Computed values

With r2SCAN+U, we obtain for In2Cr3O8 in C2/m a plasma frequency of 0.54 eV, a rms Fermi velocity of 0.65 ×10⁵ m/s, a resistivity times mean free path of 115 ×10⁻¹⁶ Ω m², a lowest plasma frequency of 0.37 eV, a highest plasma frequency of 0.72 eV and a resistivity times mean free path along best axis of 72.4 ×10⁻¹⁶ Ω m².